Calculated properties

We ran PBE on tetragonal YNiTe in P4/nmm and found that its unit-cell volume (6 atoms) is 142.0 Å³.
When tetragonal Y2ScAg in P4mm is calculated with OFR2, the cell volume is 103.4 Å³ and the number of formula units Z is 1.